Task: estimate the r²SCAN result for ZnSiAsP (I212121, No. 24).
Answer: vibrational entropy at 50 K 8.8 J/(mol K), vibrational entropy at 100 K 30.4 J/(mol K), vibrational entropy at 200 K 72.0 J/(mol K), vibrational entropy at 298 K 104.4 J/(mol K), vibrational entropy at 600 K 168.8 J/(mol K) and vibrational entropy at 1000 K 218.8 J/(mol K)

Q: What does PBEsol+DMFT give for Mo2Si3C5 (R3m) (+1% biaxial strain in the (0001) plane)?
A: The Sommerfeld coefficient γ is 11.16 mJ/(mol K²).

Task: estimate the r²SCAN result for MgNi2In2 (P21/m).
Answer: hull distance 57 meV atom⁻¹, cohesive energy 3.33 eV per atom, Fermi-level density of states 0.55 per eV per atom, γ_bare 6.55 mJ/(mol K²) and ρ 7.18 g/cc

Q: What does r²SCAN+rVV10 give for glassy zirconium titanium oxide (Ti/(Zr+Ti) = 0.13) (remark: a learned potential made the glass)?
A: The vibrational entropy S_vib at 300 K is 2.21 k_B per atom and the zero-point vibrational energy (ZPVE) is 69.3 meV atom⁻¹.

Q: What does r²SCAN+rVV10 give for glassy Hf0.89Si0.06Ta0.05Ox (remark: a learned potential made the glass)?
A: The vibrational entropy S_vib at 300 K is 2.42 k_B per atom and the zero-point vibrational energy (ZPVE) is 69.8 meV atom⁻¹.

Task: estimate the r²SCAN result for kappa-phase Hf9Mo4Co.
Answer: hull distance 0.0 meV atom⁻¹, cohesive energy 6.18 eV per atom, Fermi-level density of states 0.87 per eV per atom, γ_bare 28.6 mJ/(mol K²), ρ 12.48 g/cc and spin-orbit-corrected formation energy per atom -0.154 eV per atom

Q: What does r²SCAN+rVV10, harmonic, at constant volume give for SbSiTe3 (R-3, No. 148)?
A: The harmonic heat capacity CV at 298 K (r2SCAN) is 118.0 J/(mol K).

Task: estimate the r²SCAN result for Ac4RhIr2 (C2/m, No. 12).
Answer: hull distance 6 meV atom⁻¹, cohesive energy 5.52 eV per atom, Fermi-level density of states 0.51 per eV per atom, γ_bare 8.47 mJ/(mol K²), ρ 10.46 g/cc and spin-orbit-corrected formation energy per atom -0.670 eV per atom

Task: estimate the r²SCAN result for Ca2Ir4GeSi3 (P-4m2).
Answer: hull distance 53 meV atom⁻¹, cohesive energy 5.96 eV per atom, Fermi-level density of states 0.43 per eV per atom, γ_bare 10.1 mJ/(mol K²), ρ 9.83 g/cc and spin-orbit-corrected formation energy per atom -0.887 eV per atom

Task: estimate the r²SCAN result for ScHf3C4 (P2/c).
Answer: hull distance 43 meV atom⁻¹, cohesive energy 7.62 eV per atom, Fermi-level density of states 0.28 per eV per atom, γ_bare 5.20 mJ/(mol K²), ρ 10.41 g/cc and spin-orbit-corrected formation energy per atom -0.921 eV per atom

Q: What does PET-MAD, harmonic, on a structure that the potential relaxed and DFT didn't give for ZnPd2SiO5 (P2221, No. 17)?
A: The edge ratio ν_high/ν_low of the lowest-lying vibrational band gap predicted by an ML potential (1 for a gapless spectrum) is 1.01, the zero-point vibrational energy (ZPVE) from a machine-learning interatomic potential is 76.7 meV atom⁻¹ and the vibrational entropy at 298 K from a machine-learning potential is 167.4 J/(mol K).

Q: What does r²SCAN give for Ti3RuSe6 (R-3, No. 148)?
A: The hull distance is 34 meV atom⁻¹, the cohesive energy is 4.68 eV per atom, the Fermi-level density of states is 0.53 per eV per atom, the γ_bare is 12.5 mJ/(mol K²) and the ρ is 6.07 g/cc.

Task: estimate the r²SCAN result for MoIr2Al8 (Immm, No. 71).
Answer: hull distance 12 meV atom⁻¹, cohesive energy 5.06 eV per atom, Fermi-level density of states 0.12 per eV per atom, γ_bare 3.2 mJ/(mol K²), ρ 6.97 g/cc and spin-orbit-corrected formation energy per atom -0.631 eV per atom

Task: estimate the PBEsol+DMFT result for CaMnRhP2 (I-4m2) (+0.5% uniaxial strain along [100]).
Answer: Sommerfeld coefficient γ 6.265 mJ/(mol K²)

Q: What does r²SCAN+rVV10 give for Ba2ZnBiAs (P21/m, No. 11)?
A: The isochoric heat capacity CV at T = 50 K is 71.5 J/(mol K), the isochoric heat capacity CV at T = 100 K is 104.0 J/(mol K), the isochoric heat capacity CV at T = 200 K is 118.5 J/(mol K), the isochoric heat capacity CV at T = 298 K is 122.0 J/(mol K), the isochoric heat capacity CV at T = 600 K is 124.0 J/(mol K) and the isochoric heat capacity CV at T = 1000 K is 124.5 J/(mol K).

Task: estimate the r²SCAN result for Ca3Ni7Zn2 (R-3m, No. 166).
Answer: hull distance 0.0 meV atom⁻¹, cohesive energy 3.68 eV per atom, Fermi-level density of states 0.72 per eV per atom, γ_bare 20.4 mJ/(mol K²) and ρ 6.20 g/cc